Computed values

r2SCAN with spin–orbit coupling run on TiRuIrIn (space group F-43m), n-type carriers (remark: The undoped crystal's own electrons and holes change the coefficient by 10 μV/K or more up to 10²¹ per cm³ at 300 K, up to 10²¹ at 600 K and up to 10²¹ at 900 K, and the second set's often at heavier doping and lower temperature too. Those values, of which some even have their sign reversed, hang on the overlap, and on giving electrons and holes the same relaxation time. HSE06 gives these bands a gap of 0.26 eV) finished: Seebeck coefficient at 600 K and a carrier concentration of 1e+18 cm⁻³ = -9 μV/K, Seebeck coefficient at 600 K and a carrier concentration of 1e+19 cm⁻³ = -12 μV/K, Seebeck coefficient at 600 K and a carrier concentration of 1e+20 cm⁻³ = -35 μV/K, Seebeck coefficient at 600 K and a carrier concentration of 1e+21 cm⁻³ = -100 μV/K
r2SCAN with spin–orbit coupling run on ScSi4B18C (space group C2/m), n-type carriers (remark: The undoped crystal's own electrons and holes change the coefficient by 10 μV/K or more up to 10¹⁸ per cm³ at 900 K, and the second set's often at heavier doping and lower temperature too. Those values hang on the gap, and on giving electrons and holes the same relaxation time. r2SCAN usually makes a gap too narrow) finished: Seebeck coefficient at 600 K and a carrier concentration of 1e+18 cm⁻³ = -601 μV/K, Seebeck coefficient at 600 K and a carrier concentration of 1e+19 cm⁻³ = -405 μV/K, Seebeck coefficient at 600 K and a carrier concentration of 1e+20 cm⁻³ = -228 μV/K, Seebeck coefficient at 600 K and a carrier concentration of 1e+21 cm⁻³ = -109 μV/K
HSE06 with spin–orbit coupling run on Cu2CdGeTe3Se (space group Cm), p-type carriers finished: Seebeck coefficient at 600 K and a carrier concentration of 1e+18 cm⁻³ = 494 μV/K, Seebeck coefficient at 600 K and a carrier concentration of 1e+19 cm⁻³ = 328 μV/K, Seebeck coefficient at 600 K and a carrier concentration of 1e+20 cm⁻³ = 164 μV/K, Seebeck coefficient at 600 K and a carrier concentration of 1e+21 cm⁻³ = 64 μV/K
r2SCAN with spin–orbit coupling run on matlockite (PbClF) (space group P4/nmm), electrons finished: Seebeck coefficient at 600 K and a carrier concentration of 1e+18 cm⁻³ = -507 μV/K, Seebeck coefficient at 600 K and a carrier concentration of 1e+19 cm⁻³ = -312 μV/K, Seebeck coefficient at 600 K and a carrier concentration of 1e+20 cm⁻³ = -142 μV/K, Seebeck coefficient at 600 K and a carrier concentration of 1e+21 cm⁻³ = -97 μV/K
r2SCAN with spin–orbit coupling run on Ba(BF4)(PF6) (space group P-62m), n-type carriers finished: Seebeck coefficient at 600 K and a carrier concentration of 1e+18 cm⁻³ = -526 μV/K, Seebeck coefficient at 600 K and a carrier concentration of 1e+19 cm⁻³ = -330 μV/K, Seebeck coefficient at 600 K and a carrier concentration of 1e+20 cm⁻³ = -150 μV/K
HSE06 with spin–orbit coupling run on Ga2SiSe (space group I-42d), n-type carriers finished: Seebeck coefficient at 600 K and a carrier concentration of 1e+18 cm⁻³ = -589 μV/K, Seebeck coefficient at 600 K and a carrier concentration of 1e+19 cm⁻³ = -393 μV/K, Seebeck coefficient at 600 K and a carrier concentration of 1e+20 cm⁻³ = -213 μV/K, Seebeck coefficient at 600 K and a carrier concentration of 1e+21 cm⁻³ = -89 μV/K
r2SCAN with spin–orbit coupling run on SrCuScSeS2 (space group Cmcm), electrons (remark: The undoped crystal's own electrons and holes change the coefficient by 10 μV/K or more up to 10¹⁸ per cm³ at 900 K, and the second set's often at heavier doping and lower temperature too. Those values hang on the gap, and on giving electrons and holes the same relaxation time. r2SCAN usually makes a gap too narrow. HSE06 gives these bands a gap of 1.68 eV) finished: Seebeck coefficient at 600 K and a carrier concentration of 1e+18 cm⁻³ = -601 μV/K, Seebeck coefficient at 600 K and a carrier concentration of 1e+19 cm⁻³ = -403 μV/K, Seebeck coefficient at 600 K and a carrier concentration of 1e+20 cm⁻³ = -215 μV/K, Seebeck coefficient at 600 K and a carrier concentration of 1e+21 cm⁻³ = -77 μV/K
r2SCAN with spin–orbit coupling run on YSiF7 (space group P21), holes (remark: The holes are so heavy that they may hop rather than move in bands, which the calculation assumes) finished: Seebeck coefficient at 600 K and a carrier concentration of 1e+18 cm⁻³ = 936 μV/K, Seebeck coefficient at 600 K and a carrier concentration of 1e+19 cm⁻³ = 738 μV/K, Seebeck coefficient at 600 K and a carrier concentration of 1e+20 cm⁻³ = 540 μV/K, Seebeck coefficient at 600 K and a carrier concentration of 1e+21 cm⁻³ = 344 μV/K
HSE06 with spin–orbit coupling run on Zn2SnO4 (space group Cmmm), p-type carriers finished: Seebeck coefficient at 600 K and a carrier concentration of 1e+18 cm⁻³ = 808 μV/K, Seebeck coefficient at 600 K and a carrier concentration of 1e+19 cm⁻³ = 610 μV/K, Seebeck coefficient at 600 K and a carrier concentration of 1e+20 cm⁻³ = 412 μV/K, Seebeck coefficient at 600 K and a carrier concentration of 1e+21 cm⁻³ = 213 μV/K
r2SCAN with spin–orbit coupling run on wurtzite MgTe, n-type carriers finished: Seebeck coefficient at 600 K and a carrier concentration of 1e+18 cm⁻³ = -398 μV/K, Seebeck coefficient at 600 K and a carrier concentration of 1e+19 cm⁻³ = -219 μV/K, Seebeck coefficient at 600 K and a carrier concentration of 1e+20 cm⁻³ = -154 μV/K, Seebeck coefficient at 600 K and a carrier concentration of 1e+21 cm⁻³ = -99 μV/K
r2SCAN with spin–orbit coupling run on BaSn2S3 (space group P21/m), n-type carriers finished: Seebeck coefficient at 600 K and a carrier concentration of 1e+18 cm⁻³ = -580 μV/K, Seebeck coefficient at 600 K and a carrier concentration of 1e+19 cm⁻³ = -382 μV/K, Seebeck coefficient at 600 K and a carrier concentration of 1e+20 cm⁻³ = -186 μV/K, Seebeck coefficient at 600 K and a carrier concentration of 1e+21 cm⁻³ = -42 μV/K
HSE06 with spin–orbit coupling run on SrAlSi5O2N7 (space group P1), n-type carriers finished: Seebeck coefficient at 600 K and a carrier concentration of 1e+18 cm⁻³ = -485 μV/K, Seebeck coefficient at 600 K and a carrier concentration of 1e+19 cm⁻³ = -290 μV/K, Seebeck coefficient at 600 K and a carrier concentration of 1e+20 cm⁻³ = -118 μV/K